DFT results

In$_4$Ga$_3$N$_3$As$_4$ [R3m, rhombohedral] by r2SCAN meta-GGA → lowest q = 0 optical phonon frequency ν$_{opt}$ (minus sign if imaginary) 29.32 cm-1
Cd4SSe3 [Pmn21], at 3 GPa by DFT (PBEsol) → lowest q = 0 optical phonon frequency ν$_{opt}$ (minus sign if imaginary) 26.45 cm-1
Pb$_4$SnSe$_2$Te$_3$ [R3m, rhombohedral] by MACE-MPA-0 (machine-learned potential) → lowest q = 0 optical phonon frequency ν$_{opt}$ (minus sign if imaginary) 25.97 cm-1
ordered Zn$_{0.25}$Cd$_{0.75}$Te [I$\bar{4}$2m, tetragonal] by DFT (PBEsol) → lowest q = 0 optical phonon frequency ν$_{opt}$ (minus sign if imaginary) 37.14 cm-1, orientation-averaged phonon thermal conductivity at room temperature 5.002 W/(m·K), lattice thermal conductivity in the c direction at room temperature 4.853 W/(m·K), isotropic average of the lattice thermal conductivity tensor at room temperature in the absence of isotopic disorder 5.073 W/(m·K)
SrAg$_2$Al$_3$ [P6/mmm, hexagonal], in the unit cell of SrPd$_2$Al$_3$ by PET-MAD-S 1.6 (machine-learned potential) → lowest q = 0 optical phonon frequency ν$_{opt}$ (minus sign if imaginary) 108.2 cm-1
ordered Ga$_{0.2}$Al$_{0.8}$P$_{0.2}$As$_{0.8}$ [Imm2, orthorhombic], at a pressure of 1.5 GPa by r2SCAN meta-GGA → lowest q = 0 optical phonon frequency ν$_{opt}$ (minus sign if imaginary) 79.48 cm-1, average electronic part of the relative permittivity 8.453, mean long-wavelength refractive index 2.907
Ir$_2$Zn$_3$ [P$\bar{3}$m1, trigonal] by HSE06 hybrid DFT → lowest q = 0 optical phonon frequency ν$_{opt}$ (minus sign if imaginary) 90.91 cm-1
WRu4Al3 [I4/mmm] by r2SCAN meta-GGA → lowest q = 0 optical phonon frequency ν$_{opt}$ (minus sign if imaginary) 141.2 cm-1